| crystal | space group | system | functional | average volume per atom [Å^3/atom] |
|---|---|---|---|---|
| BeZnTe$_2$ | P$\bar{4}$m2, No. 115 | (001) biaxial strain, ε = +1.5% | DFT-PBEsol | 25.3 |
| Ca5Zn3 | I4/mcm | - | DFT-r2SCAN | 29.4 |
| Mg$_4$CuGa | I422, No. 97 | pressure: 2 GPa | PET-MAD-S 1.6 (machine-learned potential) | 18.3 |
| Co3Ni | Pm-3m | - | DFT-r2SCAN | 10.7 |
| Sc$_4$AsSe$_3$ | Cmmm, No. 65 | (001) biaxial strain, ε = +1% | vdW-DF2 | 22.6 |
| Sc$_2$ZrCo$_3$ | P4/mmm, No. 123 | - | DFT-r2SCAN | 15.9 |
| RbCaCdF$_6$ | Imma, No. 74 | - | DFT-r2SCAN | 16.9 |
| Sc$_4$CoCu$_2$ | Cmmm, No. 65 | - | DFT-r2SCAN | 18.4 |
| CaCuZnGe$_2$ | I$\bar{4}$m2, No. 119 | - | HSE12 | 18.3 |
| Mg2Ni2Cu | P4/mbm | - | DFT-r2SCAN | 14.2 |
| RbTcI$_6$ | C2/m, No. 12 | - | r²SCAN+rVV10 | 41.6 |
| K8Pb8O11 | P2 | no spin | DFT-r2SCAN | 22.3 |
| Mg$_2$HfRh$_4$In | P4/mmm, No. 123 | - | LAK | 16.4 |
| Zr3VGa2C2 | P-3m1 | - | DFT-PBEsol | 15.4 |
| Sc6As2TeS3 | C2/m | - | DFT-r2SCAN | 19.9 |
| CuHg2GaS4 | I-42m | - | DFT-HSE06 | 22.3 |